Simulation summary

CaNb2O(P4O13)(P2O7) (C2/m) by r2SCAN → electron band mass 1.70 mₑ
orthorhombic V2B3(111) on monoclinic ZrO2(110) by r²SCAN+rVV10 → shortest nearest-neighbour distance across the interface 1.47 Å, interfacial dipole energy 1.45 eV
B0.967Ir0.033As (F-43m), random alloy by r2SCAN → mixing energy per atom (ΔE_mix) 43.7 meV/atom, enthalpic interaction parameter 2.713 eV per shared site, ρ_calc 5.47 g/cm³, excess volume relative to Vegard's law 0.3 %
β-HfNI by HSE06 → calculated Eg 1.75 eV
TiTa5Mo4 (P4/mmm) by r2SCAN → calculated fundamental gap including spin–orbit effects 0.00 eV
MgMnCo2 (P4/mmm), biaxial ε∥ = -1.5%, (001) plane by r²SCAN+SOC → D(E) averaged from about 0.2 eV below to about 0.2 eV above EF 0.795 states/eV per atom, maximum local spin moment 2.589 μ_B, largest single-atom μ_orb (magnitude) 0.019 μ_B
Sn2OF5 (C2/m) by HSE06 → calculated direct band gap 3.94 eV, calculated fundamental gap including spin–orbit effects 3.32 eV, calculated smallest direct gap including spin–orbit coupling (SOC) 3.94 eV
Ca2ZnGa4Al3 (P-4m2), neutral Vac_{Ca}, 30-atom simulation cell by r²SCAN+D3(BJ)-ATM → D(E) averaged from about 0.4 eV below to about 0.4 eV above EF 0.240 states/eV per atom
Cs2VTe3 (Cmcm) by r²SCAN+rVV10 → net spin moment 0.00 μB per atom
Ba2Yb(BO3)2Cl (P2_1/m) by HSE06 → calculated Eg 4.61 eV
Tl2H2Te (R-3m) by r²SCAN+rVV10 → electric field gradient (EFG) Vzz at thallium nuclei 2.09 ×10²¹ V/m², EFG asymmetry parameter η at the Tl site 0.00, electric field gradient (EFG) Vzz at hydrogen nuclei 3.08 ×10²¹ V/m², EFG asymmetry parameter η at the H site 0.00, modulus of the hydrogen nuclear quadrupole coupling e²Qq/h 0.213 MHz, highest nuclear quadrupole resonance frequency of hydrogen 0.159 MHz
InGa3P2Sb2 (Cmm2) by r2SCAN → atomic volume 25.7 A^3/atom
TiNbVSn (F-43m), (110) surface, 6.8 Å film by PBEsol → E_vac − EF 4.42 eV
CsCdCrCl6 (P312) by r²SCAN+U+rVV10 → electron band mass 37.00 mₑ
ScIn3Se6 (P-31m) by r²SCAN+rVV10 → atomic volume 28.1 A^3/atom
B2 ScPt (Pm-3m) by r2SCAN → shear modulus 43.1 GPa, elastic modulus 118 GPa, Poisson's ratio ν 0.37, ρ_calc 11.2 g/cm³, bulk modulus B 151 GPa, AU 0.33
hexagonal SrAgP(10-10) covered by cubic Ca(110) by r²SCAN+rVV10 with HSE06 band edges (remark: this method failed a lab check: a barrier's change between two metals on one substrate) → n-type Schottky barrier 0.628 eV, p-type Schottky barrier 0.314 eV
V4Mo4Cr (I4/mmm) by r2SCAN → net spin moment 0.00 μB per atom
Si0.78125Ge0.21875/Si0.625Ge0.375 on Si(001) by HSE06 + SOC → conduction band offset of the second layer with respect to the first layer 0.062 eV, valence band offset of the first layer with respect to the second layer -0.162 eV, calculated bandgap of the first layer 0.956 eV, calculated bandgap of the second layer 0.856 eV
InB5O8(OH)2 (C2) by r2SCAN → RMS atomic displacement (In, a axis, 298 K) 0.059 Å, r.m.s. amplitude of vibration of indium parallel to the b axis at 298 K 0.063 Å, √⟨u_c²⟩ of In at 298 K 0.056 Å, RMS atomic displacement (H, a axis, 298 K) 0.142 Å, r.m.s. amplitude of vibration of hydrogen parallel to the b axis at 298 K 0.136 Å, √⟨u_c²⟩ of H at 298 K 0.117 Å
TaWMo2 (Imm2), (010) surface plane, film thickness 9.0 Å by HSE06 → E_vac − EF 4.64 eV
NaCuTe (P4/nmm), electrons by r²SCAN + SOC → peak relaxation-time-normalized power factor at 300 K 11 ×10¹⁰ W/(m K² s), peak relaxation-time-normalized power factor at 600 K 41 ×10¹⁰ W/(m K² s), peak relaxation-time-normalized power factor at 900 K 88 ×10¹⁰ W/(m K² s)
tetragonal MgSiAs2(110) on tetragonal ZnSnP2(110) by r²SCAN+rVV10 → interfacial work of separation 1.08 J/m2, smallest atom-to-atom distance between the two slabs 2.27 Å, dipole at the interface -0.26 eV
Rh2IrAl (I4/mmm) by r2SCAN → formation energy -0.51 eV per atom
YPt2Si2 (Fmmm) by r2SCAN → real part of the dielectric constant at a wavelength of 633 nm -0.67, imaginary dielectric function ε2(633 nm) 15
YH2Br (P-3m1), at 600 K by r²SCAN+rVV10 → frequency below which phonons contribute 50% of κL 72 cm⁻¹, frequency below which phonons contribute 90% of κL 181 cm⁻¹
Co2Al2SiGe (Imma) by PBEsol → atomic volume 13.5 A^3/atom
CdTe, Vac_{Cd}–As_{Te} complex by r2SCAN (remark: As_Te–v_Cd can rearrange into a lower defect) → binding energy (positive if bound) for (As_{Te}-Vac_{Cd}) (q = -2) from As_{Te} (q = -1) + Vac_{Cd} (q = -1) -0.02 eV
cubic ScS(100) on tetragonal MnIr(110) by r²SCAN+rVV10 → interfacial work of separation 2.77 J/m2, shortest nearest-neighbour distance across the interface 2.45 Å, work function difference (film minus the substrate) -2.09 eV
AuS2O6F2 (P-1) by r²SCAN+rVV10 (remark: has imaginary modes) → minimum phonon frequency (negative if imaginary) -38 cm⁻¹, high-frequency edge of the phonon DOS 1363 cm⁻¹, ωLO,max at Γ 1363 cm⁻¹
BaTaO3 (Pm-3m) by PBEsol → formation energy -2.99 eV per atom
ordered In0.5Ga0.5Te (I4/mcm) by MACE-MPA-0 (machine-learned potential) → formation energy -0.34 eV per atom